Rb<sub>3</sub>Cd<sub>2</sub>Br<sub>3</sub>Cl<sub>4</sub> in Immm was studied in DFT-HSE06, where its theoretical band gap E<sub>g</sub> equals 3.1 eV.